First-principles data

When rock salt LaTe (space group Fm-3m) is calculated with r²SCAN, the density of states within about 0.2 eV of the Fermi energy is 0.694 states/eV per atom and the Fermi velocity averaged over the Fermi surface is 6.479 10⁵ m/s.